DFT results

Calculations on Cs2InAlSe4 [C2] with r2SCAN+rVV10 yield a nearest neighbours (Al–Se) of 2.41 Å, a nearest neighbours (In–Se) of 2.58 Å and a nearest neighbours (Cs–Se) of 3.70 Å.
With r2SCAN meta-GGA, we obtain for the Sc-Co-Ag compound Sc<sub>8</sub>CoAg<sub>2</sub> [C2/m, no. 12] a nearest neighbours (Sc–Co) of 2.62 Å and a nearest neighbours (Sc–Ag) of 2.71 Å.
With r2SCAN meta-GGA, we obtain for SrPdO(PO<sub>4</sub>) [C2/c, no. 15] a nearest neighbours (P–O) of 1.52 Å, a nearest neighbours (Pd–O) of 1.88 Å and a nearest neighbours (Sr–O) of 2.50 Å.
With r2SCAN meta-GGA, we obtain for the La-In-Bi compound La<sub>12</sub>In<sub>3</sub>Bi [P4/mmm, no. 123] a nearest neighbours (La–In) of 3.58 Å, a nearest neighbours (La–Bi) of 3.59 Å and a nearest neighbours (La–La) of 3.59 Å.
With r2SCAN meta-GGA, we obtain for strontium calcium tungsten oxide (SrCa<sub>2</sub>WO<sub>6</sub>) [R3, no. 146] a nearest neighbours (W–O) of 1.90 Å, a nearest neighbours (Ca–O) of 2.25 Å and a nearest neighbours (Sr–O) of 2.37 Å.
Calculations on Sr<sub>2</sub>CdO<sub>2</sub>I<sub>2</sub> [P2<sub>1</sub>/c, no. 14] with r2SCAN+rVV10 yield a nearest neighbours (Cd–O) of 2.09 Å, a nearest neighbours (Sr–O) of 2.46 Å and a nearest neighbours (Cd–I) of 3.10 Å.
Calculations on SrPd2Ga3 [P6/mmm] with r2SCAN meta-GGA yield a nearest neighbours (Pd–Ga) of 2.65 Å and a nearest neighbours (Sr–Pd) of 3.19 Å.
With r2SCAN meta-GGA, we obtain for inverse perovskite Ti<sub>3</sub>InN a nearest neighbours (Ti–N) of 2.10 Å and a nearest neighbours (Ti–In) of 2.97 Å.
With r2SCAN+rVV10, we obtain for potassium strontium indium bromide (KSrInBr<sub>6</sub>) [P-31c, no. 163] a nearest neighbours (In–Br) of 2.69 Å, a nearest neighbours (Sr–Br) of 3.04 Å and a nearest neighbours (K–Br) of 3.23 Å.
With r2SCAN meta-GGA, we obtain for the La-Ir-Sn compound La<sub>2</sub>Ir<sub>3</sub>Sn<sub>5</sub> [Cmc2<sub>1</sub>, no. 36] a nearest neighbours (Ir–Sn) of 2.65 Å, a nearest neighbours (La–Ir) of 2.89 Å and a nearest neighbours (La–Sn) of 3.23 Å.
Calculations on the Rh-Pt-Sn compound RhPtSn<sub>2</sub> [Pmc2<sub>1</sub>, no. 26] with r2SCAN meta-GGA yield a nearest neighbours (Rh–Sn) of 2.63 Å and a nearest neighbours (Pt–Sn) of 2.68 Å.
Calculations on Sr<sub>2</sub>(SO<sub>3</sub>)(SO<sub>4</sub>) [Cm, no. 8] with r2SCAN meta-GGA yield a nearest neighbours (S–O) of 1.48 Å and a nearest neighbours (Sr–O) of 2.48 Å.